At the SCAN level, α-GeTe shows a cell volume (hexagonal axes) of 158.4 Å³ and a number of formula units Z of 3.
According to mBEEF, orthorhombic LaSO (Cmce, no. 64) has a unit cell volume (24 atoms) of 469.6 Å³.